r²SCAN with the coupling to phonons run on ScRhSi2 (Pnma) finished: Sommerfeld coefficient γ in r2SCAN, with any correction for spin-orbit coupling = 1.87 mJ/(mol K²)
r²SCAN with the coupling to phonons run on trigonal Mg6B2N (P-3m1), spin-orbit: if heavy finished: Sommerfeld coefficient γ in r2SCAN, with any correction for spin-orbit coupling = 6.04 mJ/(mol K²)